First-principles data

formula & symmetry & theory & result \\
\hline
V$_3$GaO$_6$ & R3 & PW91 & unit-cell volume (hexagonal axes) 614.0 Å³; number of formula units Z 3 \\
Ga3AlNAs3 & P3m1 & DFT (r2SCAN) & unit-cell volume 159.0 Å³; number of atoms in the cell 8; volume per atom 19.87 Å³ \\
Hf4NbMoC6 & C2/m & DFT (PBEsol) & unit-cell volume (Z = 2) 278.5 Å³; volume per atom 11.60 Å³ \\
SrCaHfSnO6 & I-4 & MACE-MPA-0 (machine-learned potential) & unit-cell volume 268.3 Å³; number of atoms in the cell 20; volume per atom 13.41 Å³ \\
C2H4O2SeS & Pc & r²SCAN+D4 & unit-cell volume (20 atoms) 231.4 Å³ \\
HfSb & P63/mmc & DFT (PBEsol) & unit-cell volume 188.4 Å³; number of atoms in the cell 8; volume per atom 23.55 Å³ \\
Ta2InC & P63/mmc & DFT (r2SCAN) & unit-cell volume 124.2 Å³; number of formula units Z 2 \\
Hf$_3$Ti$_2$SSe$_9$ & P3m1 & r²SCAN+rVV10 & unit-cell volume 355.9 Å³; number of atoms in the cell 15 \\
NaAlSiO$_4$ & I$\bar{4}$ & DFT (r2SCAN) & unit-cell volume 185.7 Å³; number of atoms in the cell 14 \\
Zr6Cu16Al7 & Fm-3m & DFT (r2SCAN) & unit-cell volume 1672 Å³; number of atoms in the cell 116 \\
NbPtGa & F-43m & DFT-LDA & unit-cell volume 210.4 Å³; number of atoms in the cell 12; volume per atom 17.54 Å³ \\
ScGaO3 & R3c & MACE-MPA-0+D3(BJ) (machine-learned potential) & unit-cell volume (hexagonal axes, Z = 6) 322.0 Å³ \\
SrRhGe$_3$ & I4mm & DFT (r2SCAN) & unit-cell volume (10 atoms) 201.1 Å³ \\
Ta2Nb & P4/nmm & DFT-LDA & unit-cell volume (Z = 2) 102.9 Å³; volume per atom 17.15 Å³ \\
ZrTaV$_2$Se$_6$ & Pmc2$_1$ & r²SCAN+rVV10 & unit-cell volume (Z = 4) 830.4 Å³ \\
rock-salt SrSe & Fm-3m & optB88-vdW & unit-cell volume (8 atoms) 245.6 Å³; volume per atom 30.70 Å³ \\